Computed values

formula	space group	system	method	remark	result
CuSbS₃	#148	antimony vacancy, growth conditions most conducive to defect formation	r2SCAN+rVV10 with HSE06 band edges	further charges may be stable	formation energy at the VBM for charge state +1 2.05 eV; formation energy at the VBM for charge state -1 3.51 eV; formation energy at the VBM for charge state -2 5.00 eV
olivine-type SnMg₂S₄	-	sulfur-on-tin antisite defect, growth conditions most conducive to defect formation	r2SCAN with HSE06 band edges	-	formation energy at the VBM for charge state +2 -0.60 eV; formation energy at the VBM for charge state +1 0.95 eV; formation energy at the VBM for charge state 0 2.23 eV; formation energy at the VBM for charge state -1 4.20 eV; formation energy at the VBM for charge state -2 6.54 eV
GaCdCuS₃	#8	copper-on-gallium antisite defect, growth conditions most conducive to defect formation	r2SCAN with HSE06 band edges	further charges may be stable	formation energy at the VBM for charge state 0 0.50 eV; formation energy at the VBM for charge state -1 0.91 eV; formation energy at the VBM for charge state -2 2.07 eV
Cd₂HgS₃	#9	nitrogen-on-sulfur substitution, 4a site (0.37, 0.25, 0.63), most favorable growth conditions for the defect	r2SCAN+rVV10 with HSE06 band edges	-	formation energy at the VBM for charge state +3 3.36 eV; formation energy at the VBM for charge state +2 3.65 eV; formation energy at the VBM for charge state -1 4.78 eV
HfS₂	#166	phosphorus-on-sulfur substitution, growth environment most conducive to this defect, lattice site 6c (0, 0, 0.38)	r2SCAN+rVV10 with HSE06 band edges	further charges may be stable	formation energy at the VBM for charge state +2 0.63 eV; formation energy at the VBM for charge state +1 1.47 eV; formation energy at the VBM for charge state 0 1.94 eV; formation energy at the VBM for charge state -1 2.59 eV
marcasite FeTe₂	#58	selenium-on-tellurium substitution, growth conditions most conducive to defect formation	r2SCAN with HSE06 band edges	-	formation energy at the VBM for charge state 0 0.47 eV
CdSiAsP	#9	arsenic-on-silicon antisite defect, growth conditions most conducive to defect formation	r2SCAN with HSE06 band edges	-	formation energy at the VBM for charge state +1 0.23 eV; formation energy at the VBM for charge state 0 1.38 eV; formation energy at the VBM for charge state -1 2.88 eV
SnCdCu₂Te₃S	#8	cobalt-on-tin substitution, growth conditions most conducive to defect formation	r2SCAN+rVV10 with HSE06 band edges	further charges may be stable	formation energy at the VBM for charge state 0 1.34 eV; formation energy at the VBM for charge state -1 1.45 eV; formation energy at the VBM for charge state -2 2.05 eV